Simulation summary

When SiGe (#194) is calculated with PBE, the unit cell volume is 73.16 Å³ and the number of formula units Z is 2.